Simulation summary

PBE gives titanium carbide (TiC) (space group P6<sub>3</sub>/mmc) a unit cell volume (Z = 2) of 48.56 Å³ and a volume per atom of 12.14 Å³.